Formula, Symmetry, Functional, Result
TlDySe₂, R-3m, r2SCAN+rVV10, nearest neighbours (Dy–Se) 2.86 Å; nearest neighbours (Tl–Se) 3.29 Å
PoSeS, P2₁/m, r2SCAN+rVV10, nearest neighbours (Po–S) 2.72 Å; nearest neighbours (Po–Se) 2.86 Å
C14H12O5S, P-1, r2SCAN+rVV10, nearest neighbours (C–H) 1.08 Å; nearest neighbours (C–O) 1.22 Å; nearest neighbours (C–C) 1.38 Å; nearest neighbours (O–S) 1.43 Å
Rb₂GaPu₃O₁₂, C2/m, r2SCAN+U, nearest neighbours (Pu–O) 1.88 Å; nearest neighbours (Ga–O) 1.91 Å; nearest neighbours (Rb–O) 3.20 Å
TlFe(PO4)2, I-4m2, r2SCAN+U, nearest neighbours (P–O) 1.54 Å; nearest neighbours (Fe–O) 2.18 Å; nearest neighbours (Tl–O) 2.24 Å
Sr2Ca2Zn3, R-3m, r2SCAN, nearest neighbours (Ca–Zn) 3.07 Å; nearest neighbours (Sr–Zn) 3.27 Å
Sc₁₂Co₆Ru, Im-3, r2SCAN, nearest neighbours (Co–Co) 2.16 Å; nearest neighbours (Sc–Co) 2.50 Å; nearest neighbours (Sc–Ru) 3.08 Å
K₃ZnF₆, P2₁/c, r2SCAN, nearest neighbours (Zn–F) 1.87 Å; nearest neighbours (K–F) 2.53 Å
Ca₃Mn₂W₂O₁₂, P1, r2SCAN+U, nearest neighbours (W–O) 1.84 Å; nearest neighbours (Mn–O) 1.89 Å; nearest neighbours (Ca–O) 2.33 Å
La₄Ru₂Ag, P1, r2SCAN, nearest neighbours (La–Ru) 2.46 Å; nearest neighbours (Ru–Ag) 2.92 Å
NaPaNp2O8, C2, r2SCAN, nearest neighbours (Np–O) 2.00 Å; nearest neighbours (Pa–O) 2.15 Å; nearest neighbours (Na–O) 2.35 Å
Sr₃Au₄Si₂, C2/m, r2SCAN, nearest neighbours (Au–Si) 2.44 Å; nearest neighbours (Sr–Si) 3.26 Å; nearest neighbours (Sr–Au) 3.27 Å
LaMgCo, P-1, r2SCAN, nearest neighbours (La–Co) 2.45 Å; nearest neighbours (Mg–Co) 2.70 Å
NaTlNpCl₅, C2/c, r2SCAN+rVV10, nearest neighbours (Na–Cl) 2.62 Å; nearest neighbours (Np–Cl) 2.72 Å; nearest neighbours (Tl–Cl) 3.11 Å
ZnGe₂F₆, C2/c, r2SCAN+rVV10, nearest neighbours (Ge–F) 1.80 Å; nearest neighbours (Zn–F) 1.96 Å
Ag2MgGeSe4, I-4, r2SCAN+rVV10, nearest neighbours (Ge–Se) 2.37 Å; nearest neighbours (Mg–Se) 2.56 Å; nearest neighbours (Ag–Se) 2.62 Å
La₄IrTe₂S, P2/m, r2SCAN+rVV10, nearest neighbours (La–Ir) 2.86 Å; nearest neighbours (La–S) 2.97 Å; nearest neighbours (La–Te) 3.22 Å
SrPdAuSi2, I-4m2, r2SCAN, nearest neighbours (Si–Si) 2.43 Å; nearest neighbours (Au–Si) 2.54 Å; nearest neighbours (Pd–Si) 2.54 Å; nearest neighbours (Sr–Si) 3.32 Å
NiTiO3, P1, r2SCAN+U, nearest neighbours (Ti–O) 1.76 Å; nearest neighbours (Ni–O) 1.97 Å
RbZn₃(CO₃)₄, R32, r2SCAN, nearest neighbours (C–O) 1.27 Å; nearest neighbours (Zn–O) 2.01 Å; nearest neighbours (Rb–O) 2.68 Å
ScTiSb, I4/mmm, r2SCAN, nearest neighbours (Ti–Ti) 2.89 Å; nearest neighbours (Ti–Sb) 2.90 Å; nearest neighbours (Sc–Sb) 2.94 Å
C₁₀H₃₀N₄NiO₆, P-1, r2SCAN+rVV10, nearest neighbours (H–O) 0.98 Å; nearest neighbours (N–H) 1.02 Å; nearest neighbours (H–C) 1.09 Å; nearest neighbours (C–O) 1.26 Å; nearest neighbours (Ni–O) 2.09 Å
Ti₃Ir₄Zn, Pmma, r2SCAN, nearest neighbours (Ti–Ir) 2.62 Å; nearest neighbours (Ir–Zn) 2.67 Å
Cr₂TeSe₂, Immm, r2SCAN, nearest neighbours (Cr–Se) 2.54 Å; nearest neighbours (Cr–Te) 2.75 Å
Ca2Pd3Ga4, Fmmm, r2SCAN, nearest neighbours (Pd–Ga) 2.57 Å; nearest neighbours (Ca–Ga) 3.14 Å
Li₂PdBr₆, P-31m, r2SCAN+rVV10, nearest neighbours (Pd–Br) 2.49 Å; nearest neighbours (Li–Br) 2.66 Å
MnZrI₆, P-31c, r2SCAN+U+rVV10, nearest neighbours (Zr–I) 2.87 Å; nearest neighbours (Mn–I) 2.90 Å
C₁₂H₈Br₂N₄Ni, Pnnm, r2SCAN+rVV10, nearest neighbours (C–H) 1.08 Å; nearest neighbours (C–N) 1.16 Å; nearest neighbours (C–C) 1.38 Å; nearest neighbours (Ni–N) 2.08 Å; nearest neighbours (Ni–Br) 2.57 Å
Mg2Rh3Te, P-3m1, r2SCAN, nearest neighbours (Mg–Rh) 2.67 Å; nearest neighbours (Rh–Te) 2.70 Å
SrPd₂Au₁₀, Fmmm, r2SCAN, nearest neighbours (Pd–Au) 2.72 Å; nearest neighbours (Au–Au) 2.76 Å; nearest neighbours (Sr–Au) 3.22 Å
Ba₃Sc₂AmO₉, P-3m1, r2SCAN, nearest neighbours (Sc–O) 2.03 Å; nearest neighbours (Am–O) 2.06 Å; nearest neighbours (Ba–O) 2.89 Å
Nd₇Pt₃, P6₃mc, r2SCAN, nearest neighbours (Nd–Pt) 2.91 Å